Simulation summary

C3Mg2Ti5 (R-3m); DFT-r2SCAN; theoretical E_gap: 0.00 eV
Cs2AgNbSe4 (Fddd); r2SCAN+rVV10; ΔEf: -1.12 eV/atom
PtRh (I41/amd); DFT-r2SCAN; absorptive part of the interband relative permittivity at 3 eV: 12; absorptive part of the interband relative permittivity at 5 eV: 4.0
a-Si0.75Al0.25O1.364N0.341; r2SCAN+rVV10 (remark: a learned potential made the glass); harmonic vibrational heat capacity per unit mass at 100 K: 0.233 J/(g K); harmonic vibrational heat capacity per unit mass at 150 K: 0.389 J/(g K); harmonic vibrational heat capacity per unit mass at 200 K: 0.524 J/(g K); harmonic vibrational heat capacity per unit mass at 250 K: 0.639 J/(g K); harmonic vibrational heat capacity per unit mass at room temperature: 0.735 J/(g K); harmonic vibrational heat capacity per unit mass at 400 K: 0.880 J/(g K)
AlCr3FeMgO8 (P1); r2SCAN+U; valence-band separation Ev1 − Ev2 within the VBM spin channel: 0.85 eV
At6Rb2Ti (Fm-3m); r2SCAN+rVV10 shifted to the HSE06 gap; RI (long-wavelength limit): 2.56; electronic contribution to the dielectric constant: 6.58; 589 nm refractive index: 2.03; direct absorption onset at α = 1 μm⁻¹: 1.50 eV; theoretical onset energy in excess of the band gap Eg: 0.10 eV; direct absorption onset at α = 10 μm⁻¹: 1.81 eV
AgAlCdTe3 (Cm); r2SCAN+rVV10; electron DOS effective mass: 0.14 m₀; conduction-band effective DOS at room temperature: 1.3e+18 cm⁻³; energy separation between the two lowest conduction bands: 1.03 eV; hole eff. mass: 0.53 m₀; density-of-states mass md* for holes: 1.7 m₀; effective density of states for holes at room temperature: 5.5e+19 cm⁻³
AgLa (Pnma); DFT-r2SCAN; maximum ρλ over the transport axes: 32.0 ×10⁻¹⁶ Ω m²